Simulation summary

F-43m NbRuSb(110) on I4/mmm Ba2SnO4(001); r2SCAN+rVV10 with HSE06 band edges; valence band offset (film relative to the substrate) 3.32 eV; conduction band offset (film relative to the substrate) -0.11 eV
F-43m BN(110)/I-42d CuBSe2(101) heterostructure; r2SCAN+rVV10 with HSE06 band edges; valence band offset (film relative to the substrate) -2.94 eV; conduction band offset (film relative to the substrate) 0.507 eV
Pmc2_1 AlGaN2(010) [wurtzite (10-10)]/R-3c GaF3(01-12) heterostructure; r2SCAN+rVV10 with HSE06 band edges; valence band offset (film relative to the substrate) 3.73 eV; conduction band offset (film relative to the substrate) 0.36 eV
R-3m Sr2NBr(10-14)/I-42d CuInSe2(110) heterostructure; r2SCAN+rVV10 with HSE06 band edges; valence band offset (film relative to the substrate) 0.373 eV; conduction band offset (film relative to the substrate) 2.51 eV
I-42m Cu2CdGeTe4(110) on P21/c As2S3(010); r2SCAN+rVV10 with HSE06 band edges; valence band offset (film relative to the substrate) 1.50 eV; conduction band offset (film relative to the substrate) -0.68 eV
P-4m2 InGaP2(100) [zincblende (110)]/R-3c AlF3(10-14) heterostructure; r2SCAN+rVV10 with HSE06 band edges; valence band offset (film relative to the substrate) 6.53 eV; conduction band offset (film relative to the substrate) -2.44 eV
I-42d CdSiAs2(110)/I-42d AgGaSe2(110) heterostructure; r2SCAN+rVV10 with dielectric-dependent hybrid r2SCAN band edges (remark: not checked against measurements); valence band offset (film relative to the substrate) 0.53 eV; conduction band offset (film relative to the substrate) 0.47 eV
R-3m KDyS2(10-14)/F-43m InP(110) heterostructure; r2SCAN+rVV10 with HSE06 band edges (remark: 4f levels left out); valence band offset (film relative to the substrate) -1.33 eV; conduction band offset (film relative to the substrate) 0.445 eV